DFT results

DFT (r2SCAN) predicts that the Si 2p core level of FeSi-type RuSi (P213) (reference: silicon, in space group 227) has a BE relative to the VBM of 99.59 eV, a core-level shift of 0.80 eV, an initial-state term of the binding energy shift ΔE_B of 0.90 eV and a final-state contribution to the core-level shift of -0.10 eV.
DFT (r2SCAN) predicts that Al 2p in inverse spinel NiAl2O4 (Imma) (reference: aluminium, in space group 225) has a BE relative to the VBM of 73.44 eV, a core-level shift of 0.74 eV, an initial-state term of the binding energy shift ΔE_B of -1.49 eV and a final-state contribution to the core-level shift of 2.23 eV.